Simulation summary

tetragonal MoO$_{2}$ (100)/cubic RuAl (110) by r2SCAN+rVV10 -> work of separation 2.31 J/m^2, d$_{min}$ (film–substrate) 1.88 Å, contact potential difference Φ(film) − Φ(substrate) 1.54 eV
TiVZn in P21/m by r2SCAN meta-GGA -> maximum local spin magnetic moment μ$_{spin}$ within a sphere 1.31 μB
CuZr$_{12}$C$_{8}$ in R$\bar{3}$m, rhombohedral by r2SCAN meta-GGA (remark: the magnetic order is undecided) -> net magnetic moment μ 0.11 Bohr magnetons per atom
InGa$_{2}$B$_{2}$P$_{5}$ in Cm, monoclinic by HSE06 hybrid DFT -> lowest zone-center optical phonon frequency (negative if imaginary) 71.76 1/cm
VMnF$_{4}$ in P2$_{1}$/c, monoclinic by HSE06 hybrid DFT -> computed lowest direct bandgap 3.26 eV
W$_{3}$Ge$_{4}$Si$_{2}$ in C222, orthorhombic by GGA-PBEsol (remark: without LO-TO splitting) -> highest optical phonon frequency at Γ 377 1/cm
HgBe$_{4}$Po$_{4}$Te in I$\bar{4}$, tetragonal, interstitial hydrogen by the study of a defect (r2SCAN, against HSE06's band edges) -> mid-gap defect formation energy in the most favourable chemical-potential limit 1.31 eV
Sn$_{5}$Y$_{2}$ in Pmmn, orthorhombic by r2SCAN meta-GGA -> TCR at 300 K 0.35 % per K, 77 K resistivity 5.0 μΩ·cm, resistivity of a 8 nm nanowire along the most favorable of the three axes at 300 K 31 μΩ·cm, current-weighted average electron MFP ⟨ℓ⟩ at 300 K 7.6 nm, Drude relaxation time at 300 K 9.1 fs, carrier thermal conductivity at 300 K according to the Wiedemann–Franz law 29 W m⁻¹ K⁻¹
BiGa in C2/m, monoclinic by r2SCAN+rVV10 -> mean Ga Bader volume 19.7 Å³, mean Bi Bader volume 33.0 Å³
Zn$_{4}$B$_{6}$O$_{13}$ in I$\bar{4}$3m, cubic, manganese incorporated on the zinc sublattice by r2SCAN with HSE06 band edges -> ZPL position for electron capture by a center of charge +1 3.85 eV
Gd2Co7B3 in P6/mmm by r2SCAN meta-GGA -> net magnetic moment μ 0.12 Bohr magnetons per atom; vs experiment: saturation moment per atom 0.875 μB
ordered Cd$_{0.2}$Hg$_{0.2}$Zn$_{0.6}$Se in R3m, rhombohedral by r2SCAN-L -> directional harmonic mean hole mass ⟨1/m$_{h}$*⟩⁻¹ 0.241 mₑ
MgAu$_{2}$Sr$_{2}$O$_{2}$Se$_{2}$ in I4/mmm, tetragonal by HSE06 hybrid DFT -> computed minimum direct energy gap 1.016 eV
AuPtSc$_{2}$SiSb in R3m, rhombohedral by r2SCAN meta-GGA -> computed electronic band gap 0.56 eV
ordered Cs$_{0.5}$Rb$_{0.5}$LaO$_{2}$ in P$\bar{6}$m2, hexagonal by evGW@r2SCAN -> computed electronic band gap 5.19 eV
Ti$_{2}$BaO$_{5}$ in C2/m, monoclinic, shear strain of +3.38% between the [100] and [010] directions by r2SCAN meta-GGA -> computed minimum direct energy gap 3.010 eV